Calculated properties

Q: What does TASK give for a neutral oxygen interstitial in murdochite-type Mg$_6$MnO$_8$ (30 atoms/cell)?
A: The total spin magnetic moment of the cell is 6 μ_B and the largest single-site spin moment (m$_{max}$) is 3.049 μ_B.

Task: estimate the r2SCAN+U result for a disordered solid solution of GdTi$_{0.5}$Ga$_{0.5}$O$_3$ (space group #62).
Answer: ΔE$_f$ -3.28 eV/atom